Calculated properties

γ-TiAl [P4/mmm] by Meep, on r2SCAN → 365 nm extinction ratio as a wire-grid polarizer 25.8 dB, optical transmission through the wire-grid polarizer (WGP) at 365 nm 65 %
WCoB [Pnma], gap: HSE06, wavelength: 365, period: 100, width: 30, height: 150 by Meep, on PBEsol → 365 nm extinction ratio as a wire-grid polarizer 39.3 dB, optical transmission through the wire-grid polarizer (WGP) at 365 nm 64 %